According to HSE06, monoclinic PdNb2TeSe5 in Cm (remark: doubtful: it includes the strain energy of another functional's geometry) has an energy of mixing from PdNb2Se6 and PdNb2Te6 in the C2/m structure of -5.501 meV/atom.